CaBeGe [P4/nmm], compare: structure by BEEF-vdW => BEEF-vdW formation energy -0.350 eV per atom, standard deviation σ_BEEF of the formation energy E_f 0.134 eV per atom, σ(ΔE) relative to the lower-energy polymorph reported in its trial 54 meV/atom, fraction of the ensemble placing it below the lower-energy structure in its trial report 19 %
Li2BaI4 [#125], compare: mixture by BEEF-vdW => BEEF-vdW formation energy -1.510 eV per atom, standard deviation σ_BEEF of the formation energy E_f 0.097 eV per atom, spread of ΔE = E − E(competing-phase mixture) 45 meV/atom, ensemble fraction with E < E(competing-phase mixture) 56 %